Simulation summary

r²SCAN run on monoclinic PbN3Cl [P21/m, no. 11] (remark: doubtful) finished: hole effective mass (harmonic mean over directions) = 0.855 m_e
r2SCAN+rVV10 run on monoclinic PrPmIn2Te4 [P2/m, no. 10] (remark: 4f levels left out) finished: theoretical bandgap = 0.0 eV
r2SCAN+U run on orthorhombic MnCO3 [Pnma, no. 62] finished: average spin moment per Mn atom including induced moments = 5 μB
r2SCAN+SOC run on orthorhombic SrLaCuTe2S [Cmcm, no. 63], valence-band holes (remark: The undoped crystal's own electrons and holes change the coefficient by 10 μV/K or more up to 10¹⁸ per cm³ at 900 K, and the second set's often at heavier doping and lower temperature too. Those values hang on the gap, and on giving electrons and holes the same relaxation time. r2SCAN usually makes a gap too narrow. HSE06 gives these bands a gap of 1.07 eV) finished: maximum power factor per unit relaxation time (PF/τ) at 300 K = 7.1 ×10¹⁰ W/(m K² s), maximum power factor per unit relaxation time (PF/τ) at 600 K = 18 ×10¹⁰ W/(m K² s), maximum power factor per unit relaxation time (PF/τ) at 900 K = 31 ×10¹⁰ W/(m K² s)
r²SCAN run on rhombohedral Rb4PmAc3O8 [R-3m, no. 166] finished: in-plane (ab) hole effective mass = 1.2 m_e, c-axis hole effective mass = 2.9 m_e
r2SCAN+U run on rhombohedral SrMg6Al6Ti2O20 [R-3, no. 148] finished: elastic shear modulus = 98 GPa, modulus of elasticity in tension = 247 GPa
r²SCAN run on tetragonal Pt12Ga3Ge [P4/mmm, no. 123] finished: ωp = 3.01 eV, root-mean-square Fermi velocity = 3.14 ×10⁵ m/s, product of resistivity and mean free path = 18.4 ×10⁻¹⁶ Ω m², minimum unscreened plasma frequency = 2.89 eV, maximum Drude plasma frequency = 3.07 eV, resistivity scaling figure of merit ρλ for the best axis = 17.0 ×10⁻¹⁶ Ω m²
r²SCAN run on α-ZnP2 [P43212], (103) surface, ending in P over Zn finished: surface energy σ = 0.9 J/m²
r²SCAN run on triple perovskite NaBa3Os2O9 finished: magnon bandwidth = 40 meV
r2SCAN+U run on graftonite Fe3(PO4)2 finished: Curie-Weiss temperature θCW = -30 K
r²SCAN run on cubic CaLaMgSn [F-43m, no. 216], tin-119 Mössbauer spectra finished: δ(Sn) relative to CaSnO3 or SnO2 = 1.97 mm/s, quadrupolar splitting for Sn = 0.00 mm/s
HSE run on tetragonal TaW6Cu [P4/mmm, no. 123] finished: cell volume per atom = 16 Å^3/atom
r²SCAN run on orthorhombic BaMgAuGa2 [Imm2, no. 44] finished: electric field gradient (EFG) Vzz at barium nuclei = 7.33 ×10²¹ V/m², Ba quadrupolar asymmetry parameter ηQ = 0.46, Ba quadrupolar coupling constant CQ (absolute value) = 41.8 MHz, highest nuclear quadrupole resonance frequency of barium = 21.7 MHz, electric field gradient (EFG) Vzz at magnesium nuclei = 0.15 ×10²¹ V/m², Mg quadrupolar asymmetry parameter ηQ = 0.28
r2SCAN+U+rVV10 run on cubic Rb2MnCl6 [Fm-3m, no. 225] finished: elastic shear modulus = 10.8 GPa, modulus of elasticity in tension = 27.3 GPa, Poisson coefficient = 0.26, volumetric mass density = 3.14 g cm⁻³, modulus of hydrostatic compression = 19.3 GPa, universal anisotropy index A^U = 0.46
r²SCAN run on InVO2(SeO3)2 [Pm] finished: volumetric mass density = 4.45 g cm⁻³ [experiment: density = 4.498 g/cm³ (calculated from cell, X-ray diffraction)]
r²SCAN run on CeHfGe2O8 [I-4m2] finished: Bader partial charge averaged over Ce sites = 2.51 e, Bader partial charge averaged over Hf sites = 2.82 e, Bader partial charge averaged over Ge sites = 2.47 e, Bader partial charge averaged over O sites = -1.28 e
r2SCAN+rVV10 shifted to the HSE06 gap run on monoclinic C12H12CuN12 [C2/c, no. 15] finished: static refractive index n(0) = 1.84, high-frequency dielectric constant ε∞ = 3.40, real refractive index (589 nm) = 1.92, static electronic birefringence = 0.451, double refraction for 589 nm light = 0.577, E_onset (direct absorption, α = 1/μm) = 2.72 eV
r²SCAN run on rhombohedral Na4NpTa3N8 [R-3m, no. 166] finished: ωp = 1.66 eV, root-mean-square Fermi velocity = 2.68 ×10⁵ m/s, product of resistivity and mean free path = 53.1 ×10⁻¹⁶ Ω m², minimum unscreened plasma frequency = 0.26 eV, maximum Drude plasma frequency = 2.02 eV, resistivity scaling figure of merit ρλ for the best axis = 35.9 ×10⁻¹⁶ Ω m²
r²SCAN run on orthorhombic ordered Ba0.5Ca0.5TiO3 [Amm2, no. 38] finished: refractive index na (E ∥ a) = 2.249, refractive index for light polarized along the b axis = 2.241, index of refraction for c-polarized light = 2.097
r2SCAN+rVV10 run on monoclinic RhBi4Te [C2/c, no. 15] finished: Rh 4d PDOS at EF (states/eV/Rh atom) = 0.49, Bi 6s PDOS at EF (states/eV/Bi atom) = 0.018, Bi 6p PDOS at EF (states/eV/Bi atom) = 0.35, Te 5s PDOS at EF (states/eV/Te atom) = 0.027, Te 5p PDOS at EF (states/eV/Te atom) = 0.32
r²SCAN run on BaTiO3 [Amm2] finished: ΔHf = -3.4 eV/atom [experiment: BaTiO3 (P4mm): formation enthalpy = -1659.8 kJ/mol (298 K)]
r²SCAN run on orthorhombic ScHf2Zr7 [Immm, no. 71] finished: Hf quadrupolar coupling constant CQ (absolute value) = 726 MHz, highest nuclear quadrupole resonance frequency of hafnium = 142 MHz
r²SCAN run on orthorhombic Cu2Se3 [Fdd2, no. 43] finished: Cu 3d PDOS per atom integrated over occupied states = 9.6, barycentre of the filled part of the Cu 3d band referenced to the Fermi energy = -3.08 eV, Se 4p PDOS per atom integrated over occupied states = 4.5, barycentre of the filled part of the Se 4p band referenced to the Fermi energy = -3.64 eV
r²SCAN run on orthorhombic CaPtZn2Ge [Imm2, no. 44] finished: ΔHf = -0.6 eV/atom